Simulation summary

When nickel niobate in Pbcn, No. 60 is calculated with r²SCAN+U, the nickel site moment is 1.70 Bohr magnetons.
When LaMnTeO6 in C2/c is calculated with r²SCAN+U, the manganese site moment is 3.36 Bohr magnetons.
When CsCeS$_2$ in R$\bar{3}$m, No. 166 is calculated with r²SCAN+rVV10, the cerium site moment is 0.99 Bohr magnetons.
We ran r2SCAN on Rh$_5$Pt in Amm2, No. 38 and found that its platinum site moment is 0.22 Bohr magnetons.
We ran r²SCAN+U on Ba2UMoO6 in Fm-3m and found that its oxygen site moment is 0.00 Bohr magnetons.
When Ba$_3$U$_2$PuO$_9$ in C2/m, No. 12 is calculated with r²SCAN+U, the uranium site moment is 1.29 Bohr magnetons and the plutonium site moment is 4.28 Bohr magnetons.
We ran r²SCAN+U+rVV10 on Cs$_2$TlTiCl$_6$ in P$\bar{1}$, No. 2 and found that its titanium site moment is 0.83 Bohr magnetons.
We ran r2SCAN on CeCuSn in P63/mmc and found that its cerium site moment is 1.02 Bohr magnetons.